Computed values

Ti3Mn6Al2Si2 [R-3m] by PBEsol (remark: the magnetic order is undecided) => net magnetic moment 3.98 μB/formula unit
Pt4FePd3 [P4/mmm] by HSE06 (remark: another spin order may be lower) => total magnetic moment 3.03 μB per formula unit
RhNi3Li2O8 [C2/m] by r²SCAN+U => magnetic moment per formula unit 1.00 μB
Bi2Rh [P31m] by PBEsol => total magnetic moment 0.00 μB/formula unit